[PET-MAD-S 1.6 (machine-learned potential)] Ge5Si (P3m1), +2% biaxial strain in the (0001) plane, other dimensions held: lowest optical phonon at the zone centre (negative if imaginary) = 57.70 cm⁻¹